* C4H5LiO2 [C2/c], holes: HSE06 + SOC highest power factor over relaxation time (300 K) 6.8 ×10¹⁰ W/(m K² s)
* Al3PdSr [I4mm]: r2SCAN+rVV10 density of states within about 0.2 eV of the Fermi level 0.416 states/eV per atom
* AlAuNb [P-6m2], (11-20) surface plane, 8.7 Å film: PBEsol density of states within about 0.2 eV of the Fermi level 0.580 states/eV per atom
* Ga2Au3Sr2 [Cmcm]: r2SCAN permittivity at 633 nm (ε1) -6.0, permittivity at 633 nm (ε2) 13
* I-42m Cu2ZnGeSe4(001)/Fm-3m SrO(100) interface: r2SCAN+rVV10 work of separation 0.64 J/m², shortest distance across 1.90 Å, interface dipole 1.26 eV
* GaBa2Ge [Amm2]: r2SCAN (remark: metallic, and in good metals electrons carry most of the heat) bulk over shear modulus 1.53, longitudinal sound speed 3.25 km/s, transverse sound speed 1.92 km/s, mean sound speed 2.13 km/s, Debye temperature 195 K, minimum lattice thermal conductivity 0.37 W/(m K)
* VS2 [P63mc]: PBEsol+DMFT largest lasting moment of a d shell in the paramagnet 0.374 μB, largest instantaneous moment of a d shell 1.820 μB, mass enhancement of the quasiparticles 1.374
* amorphous ZrO1.45N0.36/GaN heterojunction: r2SCAN with hybrid band edges (remark: a learned potential made the glass; this method failed a lab check: barrier for electrons) electron barrier 0.786 eV
* GaNi3V2 [Cmmm]: r2SCAN permittivity at 633 nm (ε1) 7.3, permittivity at 633 nm (ε2) 26
* AuK6Br5 [C2/m]: r2SCAN+rVV10 shifted to the HSE06 gap refractive index at long wavelengths 1.72, electronic permittivity 2.95, refractive index at 589 nm 1.76, birefringence at long wavelengths 0.000, birefringence at 589 nm 0.000, Abbe number 21
* SnCu3 [P63/mmc]: TM density of states within about 0.4 eV of the Fermi level 0.263 states/eV per atom
* Ir2NbTa5 [P-4m2]: r2SCAN (remark: metallic, and in good metals electrons carry most of the heat) bulk over shear modulus 1.94, longitudinal sound speed 5.05 km/s, transverse sound speed 2.79 km/s, mean sound speed 3.11 km/s, Debye temperature 361 K, minimum lattice thermal conductivity 0.90 W/(m K)
* Y3Sb5O12 [I-43m], at 300 K: r2SCAN frequency below which heat is carried (50%) 40 cm-1
* AlMo5 [Cmmm], on the lattice of Ta5Al: HSE06 density of states within about 0.2 eV of the Fermi level 0.760 states/eV per atom
* W2RhIr5 [Amm2], (011) surface, ending in RhIr over WIr: r2SCAN work function 5.01 eV
* Ga11N11HF [Pmn21]: HSE06+D3 energy of formation -0.76 eV per atom
* Sn2RuLa4 [C2/m]: r2SCAN elastic constant (C46) -6.0 GPa
* Al2AuTi5 [I4/mmm]: r2SCAN energy of formation -0.35 eV per atom
* RuLaBa2O6 [R-3], scandium atom occupying a barium lattice site, 1 in 6: r2SCAN (remark: not the ground state; doubtful: a label or description may not fit the structure that was computed) mean distance from the doped site to its 9 nearest neighbours 2.554 Å
* P21/m MoTe2(001)/Fm-3m ZrO2(111) interface: r2SCAN+rVV10 shortest distance across 3.26 Å, interface dipole -0.430 eV
* LaPdAl [Pbcm]: r2SCAN field gradient Vzz (La) -11.8 ×10²¹ V/m², field gradient's asymmetry (La) 0.75, quadrupole coupling size (La) 58.8 MHz, highest NQR line (La) 11.8 MHz, field gradient Vzz (Pd) 8.77 ×10²¹ V/m², field gradient's asymmetry (Pd) 0.54
* SnHgAg2S4 [I-42m], sulfur vacancy, in the growth that favours it most: r2SCAN+rVV10 with HSE06 band edges (remark: further charges may be stable) formation energy with Fermi level in mid gap 1.27 eV
* Ba2ZnGe2O7 [P-421m]: r2SCAN energy above hull 0.0 meV/atom, cohesive energy 5.15 eV/atom, density 5.09 g/cm³
* Cu2Ru4MoW [Amm2]: r2SCAN density 12.45 g/cm³, mean distance to the nearest neighbour 2.623 Å, lattice constant a 4.332 Å, lattice constant b 5.538 Å, lattice constant c 9.019 Å, mean distance from the Cu site to its 12 nearest neighbours 2.670 Å
* ThSiH [Cmcm]: r2SCAN interband ε2 (0.5 eV) 44, interband ε2 (0.75 eV) 31, interband ε2 (1 eV) 25, interband ε2 (1.25 eV) 27, interband ε2 (1.5 eV) 22, interband ε2 (2 eV) 11
* Al7GaN8 [Cm], silicon atom occupying an aluminum lattice site, site 4b at 0.25 0.25 0.5: HSE06 (remark: further charges may be stable) transition level above valence band (+1/0) 5.17 eV, transition level below conduction band (+1/0) 0.06 eV
* YSc3O6 [P21/m], Zr on Y's site, in the growth that favours it most: r2SCAN with HSE06 band edges (remark: further charges may be stable) formation energy with Fermi level at valence band top (charge +1) -3.34 eV, formation energy with Fermi level at valence band top (charge 0) 0.38 eV, formation energy with Fermi level at valence band top (charge -1) 5.39 eV
* PdSr4 [Cmmm]: r2SCAN+rVV10 volume 45.4 Å³ per atom
* YPuO2Te [I4mm]: r2SCAN effective density of valence states at 300 K 8.1e+20 per cm³, distance to the next valence band of its spin 0.28 eV, distance to the valence top of the other spin 1.02 eV
* Mg(NO3)2·2H2O [P21/c], (001) surface plane, top layer O, then a half layer of O and N: r2SCAN+rVV10 surface energy 0.43 J/m²
* C28H22Cl4N2Pt [P-1]: r2SCAN+rVV10 elastic constant (C45) -2.2 GPa, elastic constant (C46) 0.8 GPa, elastic constant (C56) -0.7 GPa
* Sc2Cu4Zn5 [Fmmm]: r2SCAN absorption of a small sphere in water (400 to 700 nm) 20 μm²/μm³, absorption of a small sphere in water (700 to 1350 nm) 4.1 μm²/μm³